DFT-r2SCAN gives MnNb₂Si₃ (space group P6₃/mmc) a bulk elastic modulus of 211 GPa.

r2SCAN+rVV10 predicts that PbTl₆Br₈ (space group R3̄) has a bulk elastic modulus of 21 GPa.